{"compound": "tetragonal Pt6RhHf", "space_group": "P4/mmm", "method": "r2SCAN", "Fermi-level density of states g(EF) in the presence of SOC [per eV per atom]": 0.89, "SOC-corrected cohesive energy [eV atom⁻¹]": 5.80}
{"compound": "thiospinel Cr2MgS4", "method": "r²SCAN+rVV10", "mean atomic volume [A^3/atom]": 18.7}
{"compound": "ilmenite-type TiZnO3", "system": "nitrogen replacing oxygen (NO), at the chemical potential limit most favorable to the defect", "method": "r²SCAN with HSE06 band edges", "remark": "further charges may be stable", "defect formation enthalpy with the Fermi energy at midgap [eV]": 2.17}
{"compound": "Y4Cu3Ag", "space_group": "Pmmm", "method": "r2SCAN", "stiffness coefficient c11 [GPa]": 119, "stiffness coefficient c12 [GPa]": 52.3, "stiffness coefficient c13 [GPa]": 52.1, "stiffness coefficient c22 [GPa]": 122, "stiffness coefficient c23 [GPa]": 49.0, "stiffness coefficient c33 [GPa]": 122}